Simulation summary

Cs1 Nd1 O12 P4 (P2₁/c, no. 14)
functional: r²SCAN
remark: 4f levels left out
energy above the hull (EAH): 0.0 meV/atom
D_calc: 3.83 g/cm^3

3R-WSe2 (R3m), Re on W's site
functional: r2SCAN+rVV10 with HSE06 band edges
zero-phonon line for hole capture in charge state 0: 1.06 eV
structural relaxation energy after a defect of charge 0 captures a hole: 0.14 eV
⟨ħω⟩ (h⁺ capture, initial q = 0): 17 meV
HR factor S, lower limit (h⁺ capture, charge state 0): 7.9
classical hole capture barrier (q = 0): 1.59 eV
free-to-bound emission peak (radiative hole capture, initial q = 0): 0.93 eV

P2 Se6 Zn2 (C2/m, no. 12)
functional: r2SCAN and r2SCAN+rVV10
ωLO,max: 452 cm⁻¹

AgCd3Br8 (C2/m)
functional: r2SCAN+rVV10
V/N: 28.3 A^3/atom